Calculations on Ga$_{2}$Ta$_{3}$N [P4$_{1}$32] with r2SCAN yield a reflectance at a wavelength of 450 nm of 49 %, a reflectance at a wavelength of 550 nm of 54 %, a reflectance at a wavelength of 633 nm of 52 % and a reflectance at a wavelength of 650 nm of 52 %.
With r²SCAN + SOC, we obtain for tetragonal TiBaO$_{3}$ [P4mm] a magnitude of the valence-band spin splitting of 0.00 meV and a SOC-induced conduction-band spin splitting of 0.00 meV.
With PBEsol, we obtain for Y$_{4}$AsTe$_{3}$ [Cmmm] a mass density of 6.22 g/cc, a ΔE vs. competing phases of 21 meV atom⁻¹ and a total density of states (TDOS) at E$_{F}$ of 0.42 per eV per atom.
With r2SCAN, we obtain for Ca3Fe4Ga4 [I-43m] an E$_{form}$ of -0.22 eV/atom.